DFT results

Task: estimate the r²SCAN result for manganese(II) orthosilicate (space group Pc, monoclinic).
Answer: unit-cell volume 186.8 Å³ and number of atoms in the cell 14

Task: estimate the MACE-MPA-0 (machine-learned potential) result for Ru₂Co₂PtSi₁₀ (space group R3m, rhombohedral).
Answer: conventional cell volume (hexagonal axes) 653.4 Å³ and number of atoms in the cell 45

Q: What does rev-vdW-DF2 give for NICl6 (space group P-421m)?
A: The unit cell volume is 459.5 Å³ and the number of atoms in the cell is 16.

Task: estimate the HSE06+D3 result for FeSi-type OsSi (space group P213).
Answer: unit cell volume 102.7 Å³ and number of formula units Z 4

Q: What does r2SCAN+rVV10 give for BiMg₇AlTe₇ (space group R3m, rhombohedral)?
A: The unit cell volume (hexagonal axes) is 1593 Å³ and the number of atoms in the cell is 48.

Q: What does PET-MAD-S 1.6 (machine-learned potential) give for rock-salt scandium arsenide (space group Fm3̄m, cubic)?
A: The unit cell volume is 165.0 Å³ and the number of formula units Z is 4.

Task: estimate the r2SCAN+rVV10 result for LiAgMgI4 (space group I-4).
Answer: unit cell volume (14 atoms) 498.0 Å³ and volume per atom 35.57 Å³

Q: What does r²SCAN give for Ag₄Zn₃Al₂ (space group P1̄, triclinic)?
A: The unit cell volume (Z = 1) is 141.2 Å³.

Task: estimate the LAK result for CoRhPt4 (space group Cmmm) (remark: doubtful).
Answer: volume of the unit cell 183.9 Å³ and number of atoms in the cell 12

Q: What does PBEsol give for CdHgZnS3 (space group P3m1)?
A: The unit cell volume is 138.5 Å³, the number of formula units Z is 1 and the volume per atom is 23.09 Å³.

Task: estimate the PBE result for RbLiZnS₂ (space group I4̄m2, tetragonal).
Answer: unit cell volume 222.7 Å³ and number of formula units Z 2

Task: estimate the HSE06 result for Nb₃Mo₃Si₂ (space group R32, rhombohedral).
Answer: volume of the unit cell (hexagonal axes) 367.3 Å³ and number of formula units Z 3